With RPA+ on r2SCAN's orbitals, we obtain for P_i diffusion in BN (zinc-blende, singly positive) (remark: At the highest saddle the closed shell isn't the lowest electronic state; this method missed its lab check) a migration barrier (in all three dimensions) of 4.05 eV.